First-principles data

Nb3Ir2NiZnAl2 (Amm2) by MACE-MPA-0 (machine-learned potential) => unit-cell volume (18 atoms) 276.2 Å³
HfO2 (P42/nmc) by PET-MAD-S 1.6 (machine-learned potential) => unit-cell volume 66.70 Å³, number of atoms in the cell 6, volume per atom 11.12 Å³
EuBi2 (I41/amd) by r2SCAN => unit-cell volume (Z = 8) 769.0 Å³
Ca3Hf2PbO9 (P-3m1) by r2SCAN => unit-cell volume (Z = 1) 211.3 Å³